According to r2SCAN meta-GGA, orthorhombic RbK3P2O7 (C222_1, No. 20) has a cell volume V of 894.4 Å³, a number of atoms in the cell of 52 and a volume per atom of 17.20 Å³. At the DFT (PBEsol) level, orthorhombic CrCoNiPt (Pmmm, No. 47) (remark: doubtful) shows a cell volume V of 47.69 Å³, a number of formula units Z of 1 and a volume per atom of 11.92 Å³.